Simulation summary

* Hf₂Au₆Ga [C2/m, no. 12]: DFT (r2SCAN) cell volume (18 atoms) 324.4 Å³
* bct In: DFT-LDA cell volume (2 atoms) 49.42 Å³
* HgAsP [R3m, no. 160]: MACE-MPA-0 (machine-learned potential) cell volume (hexagonal axes, Z = 3) 247.8 Å³
* VCl2 [C2/m]: PBE+D3(BJ) cell volume 120.9 Å³, number of atoms in the cell 6, volume per atom 20.15 Å³
* spinel MgCr₂O₄: DFT (r2SCAN) cell volume 578.5 Å³, number of formula units Z 8
* Ca2Ir [Fm-3m]: DFT-LDA cell volume (12 atoms) 299.1 Å³
* KGeAs [P63mc]: r2SCAN+rVV10 cell volume 160.7 Å³, number of formula units Z 2
* Ca2Co3PdGe2P2 [C2]: DFT (r2SCAN) cell volume 315.2 Å³, number of formula units Z 2